formula; space group; theory; result
Ni2Ba3SeO9; R3m, rhombohedral; r²SCAN+U; "unit cell volume (hexagonal axes) 596.7 Å³; number of formula units Z 3"
Li3Cr2O5; P-1; r²SCAN+U; "unit cell volume 168.2 Å³; number of atoms in the cell 20"
t-Bi2Pt; -; r²SCAN+rVV10; "unit cell volume 234.0 Å³; number of formula units Z 3; volume per atom 26.00 Å³"
Ti2YRbO6; P4/mmm, tetragonal; GGA-PBEsol; "unit cell volume 146.6 Å³; number of formula units Z 1; volume per atom 14.66 Å³"